{"compound": "tetragonal Ca₃Au₂Sn", "space_group": "P4/mmm", "method": "DFT (r2SCAN)", "ε1 at 633 nm": -9.3, "imaginary part of the dielectric function at 633 nm": 9.1}
{"compound": "PtGaSi", "space_group": "F-43m", "method": "DFT (r2SCAN)", "ε1 at 633 nm": -5.4, "imaginary part of the dielectric function at 633 nm": 8.6}
{"compound": "tetragonal Sr₂Rh₄PdSn₃", "space_group": "P4̄m2", "method": "DFT (r2SCAN)", "ε1 at 633 nm": -2.5, "imaginary part of the dielectric function at 633 nm": 15}
{"compound": "hexagonal Zr₄SiC₂S", "space_group": "P6̄m2", "method": "DFT (r2SCAN)", "ε1 at 633 nm": -3.5, "imaginary part of the dielectric function at 633 nm": 17}
{"compound": "monoclinic Zr₂Mo", "space_group": "C2/m", "method": "DFT (r2SCAN)", "ε1 at 633 nm": 3.9, "imaginary part of the dielectric function at 633 nm": 22}
{"compound": "monoclinic La₇Rh₅", "space_group": "C2/m", "method": "DFT (r2SCAN)", "ε1 at 633 nm": 3.0, "imaginary part of the dielectric function at 633 nm": 21}
{"compound": "monoclinic HfTiPd₄", "space_group": "C2/m", "method": "DFT (r2SCAN)", "ε1 at 633 nm": 8.6, "imaginary part of the dielectric function at 633 nm": 16}
{"compound": "orthorhombic Pr₂Zn₅Sn", "space_group": "Cmcm", "method": "DFT (r2SCAN)", "ε1 at 633 nm": -0.57, "imaginary part of the dielectric function at 633 nm": 18}
{"compound": "NaMg4Pd5", "space_group": "P4/mmm", "method": "DFT (r2SCAN)", "ε1 at 633 nm": -10, "imaginary part of the dielectric function at 633 nm": 12}
{"compound": "cubic Rb₃Pb₄F₁₂", "space_group": "Im3̄", "method": "DFT (r2SCAN)", "ε1 at 633 nm": 1.8, "imaginary part of the dielectric function at 633 nm": 0.06}
{"compound": "tetragonal Mg₃Cu₁₃", "space_group": "P4mm", "method": "DFT (r2SCAN)", "ε1 at 633 nm": -14, "imaginary part of the dielectric function at 633 nm": 4.7}
{"compound": "monoclinic BaPt₂Si₂", "space_group": "C2/m", "method": "DFT (r2SCAN)", "ε1 at 633 nm": 3.7, "imaginary part of the dielectric function at 633 nm": 15}
{"compound": "cubic LaYMgAg", "space_group": "F4̄3m", "method": "DFT (r2SCAN)", "ε1 at 633 nm": -3.3, "imaginary part of the dielectric function at 633 nm": 9.9}
{"compound": "tetragonal La₂Ni₂In", "space_group": "P4/mbm", "method": "DFT (r2SCAN)", "ε1 at 633 nm": -2.7, "imaginary part of the dielectric function at 633 nm": 19}
{"compound": "monoclinic La₃AsNS", "space_group": "P2₁/m", "method": "r2SCAN+rVV10", "ε1 at 633 nm": 6.8, "imaginary part of the dielectric function at 633 nm": 3.8}
{"compound": "V4WRh", "space_group": "C2/m", "method": "DFT (r2SCAN)", "ε1 at 633 nm": -3.6, "imaginary part of the dielectric function at 633 nm": 33}
{"compound": "monoclinic Ca₂Ni₂Ge", "space_group": "C2/c", "method": "DFT (r2SCAN)", "ε1 at 633 nm": -2.6, "imaginary part of the dielectric function at 633 nm": 15}
{"compound": "orthorhombic ScSe", "space_group": "Cmcm", "method": "r2SCAN+rVV10", "ε1 at 633 nm": -1.7, "imaginary part of the dielectric function at 633 nm": 4.4}
{"compound": "9R Cu", "method": "DFT (r2SCAN)", "ε1 at 633 nm": -12, "imaginary part of the dielectric function at 633 nm": 14}
{"compound": "hexagonal Tb₅Tl₃", "space_group": "P6₃/mcm", "method": "DFT (r2SCAN)", "ε1 at 633 nm": 1.1, "imaginary part of the dielectric function at 633 nm": 19}
{"compound": "orthorhombic Ca₂Pd₄Al₃", "space_group": "Cmce", "method": "DFT (r2SCAN)", "ε1 at 633 nm": -8.9, "imaginary part of the dielectric function at 633 nm": 12}
{"compound": "monoclinic MgCo₃P₂", "space_group": "C2/m", "method": "DFT (r2SCAN)", "ε1 at 633 nm": 0.88, "imaginary part of the dielectric function at 633 nm": 20}
{"compound": "tetragonal RhAg₈", "space_group": "I4/mmm", "method": "DFT (r2SCAN)", "ε1 at 633 nm": -18, "imaginary part of the dielectric function at 633 nm": 17}
{"compound": "tetragonal Ni₃Pt₄Si", "space_group": "I4/mmm", "method": "DFT (r2SCAN)", "ε1 at 633 nm": -7.0, "imaginary part of the dielectric function at 633 nm": 25}